Calculated properties

* B2 ScAl: optB86b-vdW unit-cell volume 37.90 Å³, number of formula units Z 1